Simulation summary

[DFT (r2SCAN)] hexagonal Ni2P: ω_max = 465 1/cm, average phonon wavenumber = 222 1/cm, Debye temp. (from avg. phonon frequency) = 425 K, maximum phonon gap = 44 1/cm, ZPVE = 41.2 meV atom⁻¹, specific heat at constant volume at 298 K = 0.451 kJ/(kg K)
[DFT (r2SCAN)] La2MgPdO6 (space group P21/c): static relative permittivity = 20.0
[hybrid DFT (HSE06)] ZrIrAs (space group #157) (remark: doubtful: the average over energy may be far from the value at the Fermi level itself, and can even change the other way): density of states within about 0.4 eV of the Fermi energy = 0.412 states/eV per atom
[DFT (r2SCAN)] Ca3Ga2P4 (space group #15), 600 K: lattice contribution to the thermal conductivity parallel to a = 1.1 W/mK, lattice thermal conductivity along the b axis = 1.2 W/mK, lattice thermal conductivity along [001] = 1.0 W/mK
[r2SCAN+rVV10] RuIn3(101) [P42/mnm]/InP(110) [F-43m] interface: work of separation W_sep = 1.50 J m-2, shortest film–substrate distance = 2.43 angstrom, interface dipole Δ = -0.445 eV
[DFT (r2SCAN)] La2MgPd3Si4 (space group #115): La 5d PDOS at EF (states/eV/La atom) = 0.48, La 4f PDOS at EF (states/eV/La atom) = 0.082, Pd 4d PDOS at EF (states/eV/Pd atom) = 0.18, Si 3p PDOS at EF (states/eV/Si atom) = 0.35
[DFT (r2SCAN)] Mo4Al (space group #87): reflectance (λ = 450 nm) = 57 %, reflectance (λ = 550 nm) = 62 %, reflectance (λ = 633 nm) = 61 %, reflectance (λ = 650 nm) = 60 %
[hybrid DFT (HSE06)] Li2TlSbBr6 (space group R-3): calculated minimum direct band gap = 3.00 eV, calculated band gap including spin-orbit coupling = 2.60 eV, calculated direct band gap with SOC = 2.60 eV